Computed values

- Sn2Si5CGe6 (space group P1), neutral Si vacancy (site 5 of 5), 28-atom cell: HSE theoretical ε(lowest unoccupied) − ε(highest occupied) 0.000 eV
- ZnHgMgSe3 (space group P3m1), Tl(Hg) defect, 1 in 4: PBEsol+D3(BJ) (remark: doubtful: the moment doesn't fit the electron count, so bands are partly filled on this k-mesh) theoretical ε(lowest unoccupied) − ε(highest occupied) 0.000 eV
- CuSrAs (space group I4_1md): r2SCAN+D3(BJ)-ATM theoretical ε(lowest unoccupied) − ε(highest occupied) 0.186 eV
- In8PAs3Sb4 (space group Pmm2), Mg(In) defect (site 8 of 8), 1 in 16: HSE theoretical ε(lowest unoccupied) − ε(highest occupied) 0.000 eV
- Ca2Nb2O7 (space group Fd-3m), Cu substituting for Ca, 1 in 8: HSE theoretical ε(lowest unoccupied) − ε(highest occupied) 2.656 eV, net spin magnetic moment per cell 1 μB, maximum local spin moment 0.749 μB
- MgAl2Se4 (space group I-4), neutral Al vacancy (site 1 of 2), 35-atom cell: DD-r2SCANH theoretical ε(lowest unoccupied) − ε(highest occupied) 1.469 eV, net spin magnetic moment per cell 1 μB, maximum local spin moment 0.290 μB
- GeSi6 (space group R-3m), neutral Ge vacancy, 42-atom cell: HSE (remark: doubtful: a label or description may not fit the structure that was computed) theoretical ε(lowest unoccupied) − ε(highest occupied) 0.000 eV
- B-Ta2O5, Mo(Ta) defect, 25% Mo: HSE theoretical ε(lowest unoccupied) − ε(highest occupied) 1.855 eV, net spin magnetic moment per cell 1 μB, maximum local spin moment 0.837 μB
- Nb8FeCo7Si8 (space group P-4m2), far pair: HSE theoretical ε(lowest unoccupied) − ε(highest occupied) 0.000 eV, net spin magnetic moment per cell 2 μB, maximum local spin moment 1.662 μB
- Ge3Bi10Se2Te21 (space group P3), far pair: GAM theoretical ε(lowest unoccupied) − ε(highest occupied) 0.018 eV
- Sn2SSe2Te (space group C2/m): SG4 theoretical ε(lowest unoccupied) − ε(highest occupied) 0.000 eV